DFT results

With PBE, we obtain for Al2CS [R3m] a unit cell volume (hexagonal axes) of 189.0 Å³, a number of atoms in the cell of 12 and a volume per atom of 15.75 Å³.

Calculations on MgRbSb [Cmcm] with r2SCAN yield a unit cell volume (Z = 4) of 419.0 Å³.

With PBEsol, we obtain for Co2RuGeSi2 [Amm2] a unit cell volume of 139.9 Å³, a number of atoms in the cell of 12 and a volume per atom of 11.66 Å³.

Calculations on In5N4P [R3m] with HSE06 yield a unit cell volume (hexagonal axes, Z = 3) of 516.2 Å³ and a volume per atom of 17.21 Å³.

With GFN1-xTB (tight binding), we obtain for zincblende AlP [F-43m] a unit cell volume (Z = 4) of 171.9 Å³.

With MACE-MPA-0 (machine-learned potential), we obtain for HgZn3Se2Te2 [Amm2] a unit cell volume of 455.2 Å³ and a number of formula units Z of 2.

Calculations on SiGe [R-3m] with GFN1-xTB (tight binding) yield a unit cell volume (hexagonal axes) of 552.1 Å³ and a number of formula units Z of 12.

With PBEsol, we obtain for BiSn2LaO6 [R-3] a unit cell volume (hexagonal axes) of 490.9 Å³, a number of formula units Z of 3 and a volume per atom of 16.36 Å³.

Calculations on Nb3Ta2CN4 [P3m1] with PBEsol yield a unit cell volume (Z = 1) of 107.5 Å³ and a volume per atom of 10.75 Å³.

Calculations on GePSe [Pnna] with HSE06+D3 yield a unit cell volume of 544.1 Å³ and a number of formula units Z of 8.

With r2SCAN, we obtain for TaLi2SbO6 [R3] a unit cell volume (hexagonal axes) of 311.4 Å³ and a number of formula units Z of 3.

Calculations on Cu6In5AlO12 [P-31m] with r2SCAN+U yield a unit cell volume (Z = 1) of 312.5 Å³.

With rev-vdW-DF2, we obtain for SiS2 [P42/mnm] a unit cell volume of 105.5 Å³, a number of formula units Z of 2 and a volume per atom of 17.58 Å³.

With r2SCAN, we obtain for In4SiS8 [F-43m] a unit cell volume of 1162 Å³ and a number of atoms in the cell of 52.

With PBEsol, we obtain for Nb10Si6C [P-31m] a unit cell volume of 255.5 Å³, a number of atoms in the cell of 17 and a volume per atom of 15.03 Å³.

With r2SCAN+U, we obtain for RbInTiF6 [F-43m] a unit cell volume (Z = 4) of 630.4 Å³.